Calculated properties

Within r2SCAN with spin–orbit coupling, tetragonal VRu₃Si₂ (space group P4/mmm) is found to have a V orbital magnetic moment (spin quantization axis along c) of 0.006 μ_B and a vanadium orbital moment m_orb for S ∥ a of -0.011 μ_B.
tetragonal ScCrIr₄Ga₂ (space group P4/mmm) was studied in r2SCAN with spin–orbit coupling, where its Cr orbital magnetic moment (spin quantization axis along c) equals 0.032 μ_B and its chromium orbital moment m_orb for S ∥ a equals 0.060 μ_B.
Within r2SCAN with spin–orbit coupling, Ta6FeGa2 (space group P-62m) is found to have a Fe orbital magnetic moment (spin quantization axis along c) of 0.033 μ_B and an iron orbital moment m_orb for S ∥ a of 0.037 μ_B.
tetragonal MnAu₆Al (space group I4/mmm) was studied in r2SCAN with spin–orbit coupling, where its aluminum orbital moment m_orb for S ∥ a equals 0.000 μ_B.
Within r2SCAN with spin–orbit coupling, A15 trichromium silicide is found to have a Cr orbital moment for magnetization along [1 1̄ 1̄] of -0.004 μ_B.
TaFe4B2 (space group Cmmm) was studied in r2SCAN with spin–orbit coupling, where its tantalum orbital moment m_orb for S ∥ a equals -0.006 μ_B.
tetragonal Mn₂Co₂NiPtGa₂ (space group P4̄m2) was studied in r2SCAN with spin–orbit coupling, where its Ni orbital magnetic moment (spin quantization axis along c) equals 0.022 μ_B, its Pt orbital magnetic moment (spin quantization axis along c) equals 0.022 μ_B, its nickel orbital moment m_orb for S ∥ a equals 0.023 μ_B and its platinum orbital moment m_orb for S ∥ a equals 0.023 μ_B.
Within r2SCAN with spin–orbit coupling, CuMnSe2 (space group P-4m2) is found to have a Cu orbital magnetic moment (spin quantization axis along c) of 0.015 μ_B and a copper orbital moment m_orb for S ∥ a of 0.016 μ_B.